Simulation summary

SrGa2O4 [P21/c], holes; r2SCAN + spin-orbit coupling (remark: The holes are so heavy that they may hop rather than move in bands, which the calculation assumes); thermoelectric power at 900 K and a carrier density of 1e+18 cm⁻³: 869 uV/K; thermoelectric power at 900 K and a carrier density of 1e+19 cm⁻³: 671 uV/K; thermoelectric power at 900 K and a carrier density of 1e+20 cm⁻³: 472 uV/K; thermoelectric power at 900 K and a carrier density of 1e+21 cm⁻³: 275 uV/K
LiAuF4 [C2/c, #15], p-type carriers; HSE06 + spin-orbit coupling (remark: The holes are so heavy that they may hop rather than move in bands, which the calculation assumes); thermoelectric power at 900 K and a carrier density of 1e+18 cm⁻³: 852 uV/K; thermoelectric power at 900 K and a carrier density of 1e+19 cm⁻³: 654 uV/K; thermoelectric power at 900 K and a carrier density of 1e+20 cm⁻³: 455 uV/K; thermoelectric power at 900 K and a carrier density of 1e+21 cm⁻³: 256 uV/K
ordered ZnSe0.5S0.5 [P3m1, #156], p-type carriers; HSE06 + spin-orbit coupling; thermoelectric power at 900 K and a carrier density of 1e+18 cm⁻³: 640 uV/K; thermoelectric power at 900 K and a carrier density of 1e+19 cm⁻³: 444 uV/K; thermoelectric power at 900 K and a carrier density of 1e+20 cm⁻³: 259 uV/K; thermoelectric power at 900 K and a carrier density of 1e+21 cm⁻³: 116 uV/K
PtO [P4_2/mmc, #131], p-type carriers; r2SCAN + spin-orbit coupling (remark: The undoped crystal's own electrons and holes change the coefficient by 10 μV/K or more up to 10²⁰ per cm³ at 300 K, up to 10²¹ at 600 K and up to 10²¹ at 900 K, and the second set's often at heavier doping and lower temperature too. Those values hang on the overlap, and on giving electrons and holes the same relaxation time. r2SCAN can close a real gap); thermoelectric power at 900 K and a carrier density of 1e+18 cm⁻³: 54 uV/K; thermoelectric power at 900 K and a carrier density of 1e+19 cm⁻³: 55 uV/K; thermoelectric power at 900 K and a carrier density of 1e+20 cm⁻³: 69 uV/K; thermoelectric power at 900 K and a carrier density of 1e+21 cm⁻³: 135 uV/K
tialite (Al2TiO5), p-type carriers; HSE06 + spin-orbit coupling; thermoelectric power at 900 K and a carrier density of 1e+18 cm⁻³: 708 uV/K; thermoelectric power at 900 K and a carrier density of 1e+19 cm⁻³: 511 uV/K; thermoelectric power at 900 K and a carrier density of 1e+20 cm⁻³: 318 uV/K; thermoelectric power at 900 K and a carrier density of 1e+21 cm⁻³: 162 uV/K
BaAgScSe2S [Cmcm, #63], n-type conduction; r2SCAN + spin-orbit coupling; thermoelectric power at 900 K and a carrier density of 1e+18 cm⁻³: -656 uV/K; thermoelectric power at 900 K and a carrier density of 1e+19 cm⁻³: -462 uV/K; thermoelectric power at 900 K and a carrier density of 1e+20 cm⁻³: -270 uV/K; thermoelectric power at 900 K and a carrier density of 1e+21 cm⁻³: -109 uV/K
CaB6 [Pm-3m, #221], n-type conduction; r2SCAN + spin-orbit coupling (remark: The undoped crystal's own electrons and holes change the coefficient by 10 μV/K or more up to 10²⁰ per cm³ at 300 K, up to 10²⁰ at 600 K and up to 10²⁰ at 900 K, and the second set's often at heavier doping and lower temperature too. Those values, of which some even have their sign reversed, hang on the overlap, and on giving electrons and holes the same relaxation time. r2SCAN can close a real gap. HSE06 gives these bands a gap of 0.37 eV); thermoelectric power at 900 K and a carrier density of 1e+18 cm⁻³: 16 uV/K; thermoelectric power at 900 K and a carrier density of 1e+19 cm⁻³: 9 uV/K; thermoelectric power at 900 K and a carrier density of 1e+20 cm⁻³: -49 uV/K; thermoelectric power at 900 K and a carrier density of 1e+21 cm⁻³: -57 uV/K
Sr2ZnF6 [Cmce, #64], p-type carriers; r2SCAN + spin-orbit coupling (remark: The holes are so heavy that they may hop rather than move in bands, which the calculation assumes); thermoelectric power at 900 K and a carrier density of 1e+18 cm⁻³: 860 uV/K; thermoelectric power at 900 K and a carrier density of 1e+19 cm⁻³: 662 uV/K; thermoelectric power at 900 K and a carrier density of 1e+20 cm⁻³: 463 uV/K; thermoelectric power at 900 K and a carrier density of 1e+21 cm⁻³: 262 uV/K
Sr4GaTaO8 [Cmmm, #65], n-type conduction; HSE06 + spin-orbit coupling; thermoelectric power at 900 K and a carrier density of 1e+18 cm⁻³: -716 uV/K; thermoelectric power at 900 K and a carrier density of 1e+19 cm⁻³: -518 uV/K; thermoelectric power at 900 K and a carrier density of 1e+20 cm⁻³: -323 uV/K; thermoelectric power at 900 K and a carrier density of 1e+21 cm⁻³: -152 uV/K
FeGa3 [P4_2/mnm, #136], n-type conduction; r2SCAN + spin-orbit coupling (remark: The undoped crystal's own electrons and holes change the coefficient by 10 μV/K or more up to 10¹⁹ per cm³ at 600 K and up to 10²⁰ at 900 K, and the second set's often at heavier doping and lower temperature too. Those values hang on the gap, and on giving electrons and holes the same relaxation time. HSE06 gives these bands a gap of 0.94 eV); thermoelectric power at 900 K and a carrier density of 1e+18 cm⁻³: -58 uV/K; thermoelectric power at 900 K and a carrier density of 1e+19 cm⁻³: -137 uV/K; thermoelectric power at 900 K and a carrier density of 1e+20 cm⁻³: -368 uV/K; thermoelectric power at 900 K and a carrier density of 1e+21 cm⁻³: -234 uV/K
YWN3 [C2/c, #15], n-type conduction; r2SCAN + spin-orbit coupling; thermoelectric power at 900 K and a carrier density of 1e+18 cm⁻³: -794 uV/K; thermoelectric power at 900 K and a carrier density of 1e+19 cm⁻³: -595 uV/K; thermoelectric power at 900 K and a carrier density of 1e+20 cm⁻³: -397 uV/K; thermoelectric power at 900 K and a carrier density of 1e+21 cm⁻³: -202 uV/K
SiSeS [C2/m, #12], p-type carriers; r2SCAN + spin-orbit coupling; thermoelectric power at 900 K and a carrier density of 1e+18 cm⁻³: 742 uV/K; thermoelectric power at 900 K and a carrier density of 1e+19 cm⁻³: 543 uV/K; thermoelectric power at 900 K and a carrier density of 1e+20 cm⁻³: 346 uV/K; thermoelectric power at 900 K and a carrier density of 1e+21 cm⁻³: 152 uV/K